First-principles data

Within r2SCAN meta-GGA, CsB9H14 (P-1) is found to have a 24 component of the elastic stiffness tensor in Voigt notation of 1.5 GPa, a 25 component of the elastic stiffness tensor in Voigt notation of -0.6 GPa, a 26 component of the elastic stiffness tensor in Voigt notation of -3.2 GPa, a 34 component of the elastic stiffness tensor in Voigt notation of -1.7 GPa, a 35 component of the elastic stiffness tensor in Voigt notation of 0.0 GPa and a 36 component of the elastic stiffness tensor in Voigt notation of -1.0 GPa.
Within r2SCAN meta-GGA, Sc4IrGa3 (Pmm2) is found to have a 44 component of the elastic stiffness tensor in Voigt notation of 65.2 GPa, a 55 component of the elastic stiffness tensor in Voigt notation of 27.0 GPa and a 66 component of the elastic stiffness tensor in Voigt notation of 92.7 GPa.
ReCO4N3H6 (P-1) was studied in r2SCAN+rVV10, where its 11 component of the elastic stiffness tensor in Voigt notation equals 26.7 GPa, its 12 component of the elastic stiffness tensor in Voigt notation equals 15.3 GPa, its 13 component of the elastic stiffness tensor in Voigt notation equals 17.1 GPa, its 22 component of the elastic stiffness tensor in Voigt notation equals 29.6 GPa, its 23 component of the elastic stiffness tensor in Voigt notation equals 12.3 GPa and its 33 component of the elastic stiffness tensor in Voigt notation equals 58.9 GPa.
LiHF2 (R-3m) was studied in r2SCAN meta-GGA, where its 11 component of the elastic stiffness tensor in Voigt notation equals 78.8 GPa, its 12 component of the elastic stiffness tensor in Voigt notation equals 22.9 GPa, its 13 component of the elastic stiffness tensor in Voigt notation equals 31.7 GPa, its 33 component of the elastic stiffness tensor in Voigt notation equals 227 GPa, its 44 component of the elastic stiffness tensor in Voigt notation equals 4.7 GPa and its 14 component of the elastic stiffness tensor in Voigt notation equals 0.3 GPa.